PET-OMat-S (machine-learned potential) run on monoclinic WIr2 (C2/m) finished: unit cell volume = 179.5 Å³, number of formula units Z = 4
DFT (r2SCAN) run on monoclinic NbTe2 finished: unit cell volume (18 atoms) = 498.8 Å³, volume per atom = 27.71 Å³
SevenNet-0 (machine-learned potential) run on cubic Hf3TaN (Pm-3m) finished: unit cell volume = 91.37 Å³, number of formula units Z = 1
PET-MAD-S 1.6 (machine-learned potential) run on Ca3La3AsP2S3 (Cm) finished: unit cell volume (24 atoms) = 629.6 Å³
DFT (LDA) run on hexagonal CuTe (P63/mmc) finished: unit cell volume (Z = 2) = 78.84 Å³, volume per atom = 19.71 Å³
DFT (PBE) run on orthorhombic TiCoSi (Pnma) finished: unit cell volume (Z = 4) = 156.8 Å³
DFT (r2SCAN) run on tetragonal AlSbSiO6 (P42nm) finished: unit cell volume (Z = 2) = 167.9 Å³
rev-vdW-DF2 run on Te3SeO8 (Pm) finished: unit cell volume (12 atoms) = 178.3 Å³, volume per atom = 14.86 Å³
r2SCAN+rVV10 run on tetragonal CaIn2Bi (P4mm) finished: unit cell volume = 112.6 Å³, number of formula units Z = 1
DFT (r2SCAN) run on tetragonal BaCuZnAs2 (P4/nmm) finished: unit cell volume (10 atoms) = 220.4 Å³
DFT (r2SCAN) run on orthorhombic Sc6PtAu5 (Immm) finished: unit cell volume = 457.9 Å³, number of atoms in the cell = 24, volume per atom = 19.08 Å³
DFT (PBE) run on monoclinic HfO2 finished: unit cell volume = 141.9 Å³, number of atoms in the cell = 12